r2SCAN predicts that a neutral vacant N site in Ta3Zn2N [No. 213] (N-rich chemical potentials) has a defect formation enthalpy ΔH_f of 3.97 eV.